| compound | space group | theory | lowest zone-center optical phonon frequency (negative if imaginary) [1/cm] |
|---|---|---|---|
| monoclinic GaAl3P3Sb | No. 8 | HSE06 | 66.99 |